Compound & Symmetry & Functional & Phonon cutoff frequency [1/cm] & Phonon band centre [1/cm] & Debye temperature θ$_D$ from the average phonon frequency [K] & Largest phonon DOS gap [1/cm] & ZPE [meV/atom] & Specific isochoric heat capacity c$_v$ at T = 298 K [J g⁻¹ K⁻¹] \\
\hline
orthorhombic Ca$_5$As$_4$ (calcium arsenide) & Cmce & r²SCAN+rVV10 & 251 & 155 & 297 & 0 & 28.8 & 0.427 \\